{"formula": "NaMoTeO6", "sg": "P-31c", "xc": "r²SCAN", "ΔE to next VB (same spin) [eV]": 0.00}